With BEEF-vdW, we obtain for monoclinic La-Y-Fe-Ni compound LaY<sub>2</sub>Fe<sub>2</sub>Ni<sub>7</sub> [C2] (remark: another spin order may be lower) a magnetic moment per formula unit of 5.94 μB.
With r2SCAN+rVV10, we obtain for Li2CaC6P [R3m] a magnetic moment per formula unit of 0.00 μB.
Calculations on orthorhombic rubidium lead antimonide RbPbSb [Imm2] with r2SCAN+rVV10 yield a magnetic moment per formula unit of 0.00 μB.
With r2SCAN, we obtain for perovskite CrCaO<sub>3</sub> (remark: not the ground state) a magnetic moment per formula unit of 2.0 μB.